{"formula": "Cs4Ta2S11", "sg": "Pca21, orthorhombic", "xc": "r²SCAN+rVV10", "unit cell volume [Å³]": 2019, "number of formula units Z": 4, "volume per atom [Å³]": 29.69}
{"formula": "Pb2ZnF6", "sg": "Aea2, orthorhombic", "xc": "hybrid DFT (HSE06)", "unit cell volume [Å³]": 537.8, "number of atoms in the cell": 36}